First-principles data

Crystal  Space group  Theory  Result  expt.
Cu2 O5 Sc2  Pna21  HSE  electronic contribution to the dielectric constant 4.34; refractive index 2.08; refractive index anisotropy (Δn) 0.091; normal-incidence reflectance below the band gap 0.124; electronic polarizability volume 12.7 Å³ per formula unit  -
ramsdellite titania  Pnma  B3LYP  electronic contribution to the dielectric constant 5.16; wavenumber of the lowest optical phonon at the Γ point 55 1/cm; highest zone-centre vibrational frequency including the LO shift 868 1/cm  TiO2 (rutile, P42/mnm): electronic permittivity 7
barium zinc pyrovanadate (BaZnV2O7)  P21/c  HSE  electronic contribution to the dielectric constant 3.54; refractive index 1.88; refractive index anisotropy (Δn) 0.118; normal-incidence reflectance below the band gap 0.093; electronic polarizability volume 17.1 Å³ per formula unit  -
Mn2Sc2O7  Fd-3m  HSE  electronic contribution to the dielectric constant 6.28; refractive index 2.51; refractive index anisotropy (Δn) 0.000; normal-incidence reflectance below the band gap 0.185; electronic polarizability volume 16.8 Å³ per formula unit  -